Computed values

When the strontium palladium silicide Sr2PdSi (space group Amm2, No. 38) is calculated with r²SCAN, the V/N is 28.6 A^3/atom.
We ran r2SCAN+rVV10 with HSE06 band edges on the Sc2Si2O7(110) (thortveitite type)–Cu(001) interface and found that its Ec − EF at the interface is 1.82 eV.
When CdGa2Po4 (space group I-4, No. 82) is calculated with r2SCAN+rVV10, the energy spacing of the two uppermost valence bands is 0.00 eV.
When Ga3AlP2As2 (space group Fmm2, No. 42) (+1.5% biaxial strain in the (100) plane) is calculated with PET-MAD-S 1.6+D3(BJ) (machine-learned potential), the E(ε) − E(0) is 4.836 meV per atom and the mean in-plane stress (negative in compression) is 2.360 GPa.
We ran r²SCAN on Li4Yb3Ge2N6 (space group C2/m) and found that its worst-axis ρ0λ is 862 ×10⁻¹⁶ Ω m².
We ran r²SCAN on Hf3GeN (space group Cmcm, No. 63) and found that its spectral width of the hyperbolic region is 0.00 eV, its chroma is 4, its L* is 74, its a* (CIE 1976 L*a*b*) is 0.00, its CIE 1976 colour parameter b* is 4 and its lowest plasma energy Ep over electric-field directions is 2.51 eV.
We ran r2SCAN+rVV10 on GaGeAsSe (space group P3m1, No. 156) (at 600 K) and found that its median vg of heat-carrying phonons along the direction of lowest κ is 0.91 km s⁻¹ and its median relaxation time τ of the heat carriers in the most thermally resistive direction is 45 ps.
We ran r²SCAN on B3PSb2 (space group P3m1, No. 156) (remark: doubtful: the gap is so narrow that the bands may be crossed or inverted) and found that its computed minimum vertical band gap is 0.320 eV.
When the (111) face of Heusler Co2ZrAl is calculated with r²SCAN, the specific surface energy is 2.50 J/m².
We ran r²SCAN on intermetallic V4Mn3Ir (space group Pmmm, No. 47) and found that its net magnetization is 0.02 Bohr magnetons per atom.
We ran r2SCAN+rVV10 on a rhombohedral Al2O3(11-23)/CaCO3(10-14) stack and found that its work of separation is 1.62 J/m², its shortest interatomic distance across the interface is 1.76 Å and its interface dipole barrier is -0.823 eV.
We ran r2SCAN+D3(BJ) on C2BiO3 (space group C2/m, No. 12) (-1.6% biaxial strain in the (100) plane) and found that its wavenumber of the lowest-lying optical phonon at the Brillouin zone centre (negative if imaginary) is 40.07 cm^-1.
When the (10-1) face of magnesium cadmium oxide Mg5CdO6 (space group C2/m, No. 12) (top layer O, then Mg5CdO4) is calculated with r²SCAN, the outward shift δz of outer O atoms with respect to mid-slab is 0.00 Å.
We ran r²SCAN on the zirconium manganese gallium germanide ZrMn6GaGe5 (space group P-6m2, No. 187) and found that its closest Mn–Ge contact distance is 2.50 Å, its closest Mn–Ga contact distance is 2.54 Å, its closest Ge–Ge contact distance is 2.64 Å and its closest Zr–Ge contact distance is 2.78 Å.
When the yttrium cobalt carbide YCoC (space group P4_2/mmc, No. 131) (at 600 K) is calculated with r²SCAN (remark: metallic, and in good metals electrons carry most of the heat; the lattice part leaves out scattering by electrons, so may be too high), the lattice thermal conductivity (kL) is 17 W/m-K, the monoisotopic lattice thermal conductivity is 17 W/m-K, the κph with boundary scattering for 100 nm grains is 13 W/m-K, the lattice thermal diffusivity (D_lat) is 6.6 mm²/s, the constant-volume volumetric heat capacity ρc_v is 2.54 MJ/(m³ K) and the anharmonic phonon line width in % of frequency (heat-capacity-weighted average) is 0.76.
We ran r²SCAN on Sr2Ti2Sb2OF2 (space group I4/mmm, No. 139) and found that its V/N is 19.8 A^3/atom.
We ran r²SCAN on Ga2GeSe (space group I-42d, No. 122) and found that its me* (DOS) is 0.057 m0, its effective DOS Nc (T = 300 K) is 3.4e+17 per cm³, its energy offset of the second conduction band from the first is 0.90 eV, its effective mass of holes is 0.52 m0, its density-of-states mass md* for holes is 2.2 m0 and its effective density of states for holes at room temperature is 8.3e+19 per cm³.
When intermetallic Sr2Ni4Mg3Zn3 (space group P6/mmm, No. 191) is calculated with PET-OMat-S (machine-learned potential) (remark: without LO-TO splitting), the ω_max(Γ) is 375 cm^-1.
We ran optB88-vdW on the gold gallium antimonide Au2GaSb (space group R-3m, No. 166) and found that its average DOS within approximately ±0.2 eV of the Fermi level is 0.445 states/eV per atom and its average electron speed at the Fermi level is 10.91 10⁵ m/s.
We ran r²SCAN on magnesium telluride (space group P4_2/mnm, No. 136) (at 0.5 GPa) and found that its wavenumber of the lowest-lying optical phonon at the Brillouin zone centre (negative if imaginary) is 10.64 cm^-1, its ε∞ (isotropic average) is 4.759, its orientationally averaged refractive index in the long-wavelength limit is 2.182 and its optical birefringence (extraordinary minus ordinary) is 0.000.
When DyPdZn (space group P-62m) is calculated with r²SCAN, the bare intraband plasma frequency ħω_p is 3.87 eV, the unscreened plasma energy (minimum over polarisation directions) is 3.30 eV, the energy of the lowest plasmon mode is 12.82 eV, the plasmonic figure of merit −ε′/ε″ at 633 nm is 0.57, the absorptance averaged over the solar spectrum in the opaque limit is 36 % and the luminous transmittance of a 10 nm thick film is 36 %.
When intermetallic Rh2InSn3 (space group Fmm2, No. 42) is calculated with BEEF-vdW, the ΔHf is -0.36 eV atom⁻¹.
When Si on Al's site in AuAlTe2 (space group Ibam) is calculated with HSE06, the (0/+1) donor level above the valence band is 1.27 eV and the (0/+1) donor level below the conduction band is 0.13 eV.
When electrons in C2H8NNaO6P2 (space group P-1, No. 2) is calculated with HSE06 + spin-orbit coupling, the Seebeck coefficient at room temperature and a carrier concentration of 1e+18 cm⁻³ is -465 μV/K, the Seebeck coefficient at room temperature and a carrier concentration of 1e+19 cm⁻³ is -270 μV/K, the Seebeck coefficient at room temperature and a carrier concentration of 1e+20 cm⁻³ is -102 μV/K and the Seebeck coefficient at room temperature and a carrier concentration of 1e+21 cm⁻³ is -21 μV/K.